Simulation summary

Mo₂RuAl₄B₂ (molybdenum ruthenium aluminum boride) (Pmmn, no. 59)
functional: r²SCAN
energy of formation: -0.57 eV/atom

titanium(IV) oxide (C2/m, no. 12)
functional: r²SCAN
energy of formation: -3.29 eV/atom
observed: TiO2 (rutile, P42/mnm): formation enthalpy = -939.73 kJ/mol, or -3.2465 eV/atom (298.15 K)

Rh₂SnSb (rhodium tin antimonide) (Pmc2₁, no. 26)
functional: r2SCAN+rVV10
energy of formation: -0.57 eV/atom

MgMnAs (magnesium manganese arsenide) (P4/nmm, no. 129)
functional: r²SCAN
energy of formation: -0.49 eV/atom

dimagnesium tricarbide (C2/m, no. 12)
functional: BLYP
energy of formation: -0.09 eV/atom
observed: Mg2C3 (hexagonal): formation enthalpy = 79.5 kJ/mol (298.15 K)

beryllium (P6₃/mmc, no. 194)
functional: r2SCAN+rVV10
energy of formation: 0.00 eV/atom

intermetallic Ca₂Au₄InAl₃ (P4̄m2, no. 115)
functional: r²SCAN
energy of formation: -0.65 eV/atom

Pb₃CdS₂Se₂ (R3m, no. 160)
functional: SevenNet-0 (machine-learned potential)
energy of formation: -0.54 eV/atom